First-principles data

We ran PET-MAD-S 1.6 (machine-learned potential) on orthorhombic Sn3AgAu4 (Pmm2) and found that its cell volume is 177.6 Å³, its number of atoms in the cell is 8 and its volume per atom is 22.20 Å³.
We ran DFT (PBE) on cubic PaScRa2O6 (Fm-3m) and found that its unit cell volume is 655.2 Å³ and its number of atoms in the cell is 40.
When Cs2LiNp2S6 (C2/m) is calculated with r²SCAN+rVV10, the unit cell volume (Z = 2) is 662.4 Å³ and the volume per atom is 30.11 Å³.
We ran r²SCAN+rVV10 on NaPd2Pb (Fm-3m) and found that its unit-cell volume (Z = 4) is 285.9 Å³.
We ran rVV10 on monoclinic ScSb3Se2Te4 (Pm) and found that its unit cell volume (10 atoms) is 315.9 Å³.
We ran DFT (PBE) on hexagonal Co3TiSi2 (P6/mmm) and found that its unit cell volume is 73.80 Å³ and its number of formula units Z is 1.
When Fe5Ni (P4/mmm) is calculated with PET-OMat-S (machine-learned potential) (remark: not the ground state), the unit cell volume is 69.36 Å³, the number of atoms in the cell is 6 and the volume per atom is 11.56 Å³.
We ran PBEsol+D3(BJ) on 2H delafossite silver aluminate and found that its unit cell volume (Z = 2) is 86.46 Å³.
When KNaYScTe4 (P2/m) is calculated with rev-vdW-DF2, the cell volume is 259.5 Å³ and the number of atoms in the cell is 8.
When MnPd2 (Pnma) is calculated with DFT (PBEsol), the cell volume (Z = 4) is 170.5 Å³.
We ran DFT (r2SCAN) on rhombohedral Fe2Mn5H12 (R3) and found that its unit cell volume (hexagonal axes, Z = 3) is 444.0 Å³.
When orthorhombic PtPdSi2 (Pmn21) is calculated with DFT (r2SCAN), the volume of the conventional unit cell (Z = 2) is 119.4 Å³ and the volume per atom is 14.92 Å³.
When orthorhombic HgCd3S4 (Cmmm) is calculated with DFT (r2SCAN), the unit-cell volume is 330.4 Å³ and the number of formula units Z is 2.
When rhombohedral VZrN2 (R-3m) is calculated with DFT (r2SCAN), the volume of the conventional unit cell (hexagonal axes) is 124.5 Å³ and the number of formula units Z is 3.
We ran SevenNet-0 (machine-learned potential) on hexagonal aluminum monoxycarbide (P-6m2) and found that its unit-cell volume is 42.73 Å³ and its number of atoms in the cell is 4.
When orthorhombic Co2MoTa (Cmmm) is calculated with DFT (PBEsol), the conventional cell volume (Z = 2) is 104.1 Å³.